Computed values

amorphous B49Si30Al21 oxide by r2SCAN with HSE06's shift (remark: a learned potential made the glass) -> calculated Tauc-plot optical bandgap 7.462 eV, refractive index at a wavelength of 633 nm 1.475
Ti0.42Al0.29Hf0.29Ox glass by r2SCAN with HSE06's shift (remark: a learned potential made the glass) -> calculated Tauc-plot optical bandgap 4.400 eV, refractive index at a wavelength of 633 nm 2.115